First-principles data

a-Al–Hf–O–N (35.9 at.% Al, 7.9 at.% Hf, 29.2 at.% O and 27 at.% N) by r²SCAN+rVV10 (remark: a learned potential made the glass) -> cv (harmonic, 100 K) 0.156 kJ/(kg K), cv (harmonic, 150 K) 0.266 kJ/(kg K), cv (harmonic, 200 K) 0.364 kJ/(kg K), cv (harmonic, 250 K) 0.445 kJ/(kg K), cv (harmonic, 300 K) 0.509 kJ/(kg K), cv (harmonic, 400 K) 0.597 kJ/(kg K)
HgCdTe2 [Cm] by r²SCAN+rVV10 -> m*_DOS (electrons) 0.036 m₀, effective density of states for electrons at room temperature 1.7e+17 per cm³, energy difference between the first and second conduction bands 0.82 eV, effective mass of a hole (m*h) 0.77 m₀, hole DOS mass mdh 1.1 m₀, valence band effective density of states Nv at room temperature 2.8e+19 per cm³
A15 V3Ge [Pm-3n] by r2SCAN meta-GGA -> local magnetic moment on V 0.12 μB
TaW2SnS8 [Imm2] by HSE06 hybrid DFT -> electronic DOS in a window of about ±0.4 eV centered on the Fermi energy 0.162 states/eV per atom
NaAgS2O3·H2O [Pc] by r2SCAN meta-GGA -> m*_DOS (electrons) 0.48 m₀, effective density of states for electrons at room temperature 8.3e+18 per cm³, energy difference between the first and second conduction bands 0.23 eV, effective mass of a hole (m*h) 1.9 m₀, hole DOS mass mdh 3.0 m₀, valence band effective density of states Nv at room temperature 1.3e+20 per cm³
a-Al–La–Sc–O (24.8 at.% Al, 12.4 at.% La, 2.8 at.% Sc and 60 at.% O) by r²SCAN+rVV10 (remark: a learned potential made the glass) -> cv (harmonic, 100 K) 0.195 kJ/(kg K), cv (harmonic, 150 K) 0.303 kJ/(kg K), cv (harmonic, 200 K) 0.391 kJ/(kg K), cv (harmonic, 250 K) 0.459 kJ/(kg K), cv (harmonic, 300 K) 0.512 kJ/(kg K), cv (harmonic, 400 K) 0.582 kJ/(kg K)
LiNi6O6F [I4/mmm, No. 139] by r²SCAN+U -> convex hull distance ΔE_hull 30 meV atom⁻¹, mass density 6.20 g/cm3
AlB5Sb5As [Pm, No. 6] by DFT-LDA -> theoretical lowest direct band-gap energy E_dir 0.582 eV
Ga4AlN4As [Imm2, No. 44] by r2SCAN meta-GGA -> electronic DOS in a window of about ±0.2 eV centered on the Fermi energy 0.064 states/eV per atom
SrCu2Ga3 [P6/mmm, No. 191] by r2SCAN meta-GGA -> magnitude of the Cu quadrupole coupling constant 3.72 MHz, position of the highest-frequency peak in the copper NQR spectrum 1.86 MHz, Vzz at the Ga nucleus -4.87 ×10²¹ V/m², (Vxx − Vyy)/Vzz at the Ga site 0.28, magnitude of the Ga quadrupole coupling constant 20.1 MHz, position of the highest-frequency peak in the gallium NQR spectrum 10.2 MHz
AgInW2O8 (silver indium tungstate) [P2/c, No. 13], O_i by r²SCAN with HSE06 band edges (remark: further charges may be stable) -> (0/+2) defect level above the top of the valence band 0.61 eV, (0/+2) defect level below the bottom of the conduction band 2.91 eV, (−2/0) defect level above the top of the valence band 2.04 eV, (−2/0) defect level below the bottom of the conduction band 1.48 eV
InAlO3 [P6_3/mmc, No. 194] by r2SCAN meta-GGA (remark: without LO-TO splitting) -> highest phonon wavenumber at q = 0 (without LO–TO splitting) 783 cm^-1
CaAs2O6 [P6_3/mcm, No. 193] by r2SCAN meta-GGA -> pressure coefficient of the band gap dE_g/dP 54.8 meV/GPa, theoretical volume deformation potential of the band gap aV -6.81 eV, theoretical direct-gap volume deformation potential aV -7.81 eV, bulk modulus 124 GPa
IrPt2Al2 [P-3m1, No. 164], external pressure of 20 GPa by WC -> volume per atom 13.9 A^3/atom
Pd5AuIn2 [Pbam, No. 55] by r2SCAN meta-GGA -> small-sphere absorption in water over the 400–700 nm range 17 μm²/μm³, small-sphere absorption in water over the 700–1350 nm range 3.6 μm²/μm³
KCuSnTe3 [P21/m] by r²SCAN+rVV10 -> Vzz at the K nucleus -0.78 ×10²¹ V/m², (Vxx − Vyy)/Vzz at the K site 0.38, magnitude of the K quadrupole coupling constant 1.14 MHz, position of the highest-frequency peak in the potassium NQR spectrum 0.584 MHz, Vzz at the Cu nucleus 2.19 ×10²¹ V/m², (Vxx − Vyy)/Vzz at the Cu site 0.00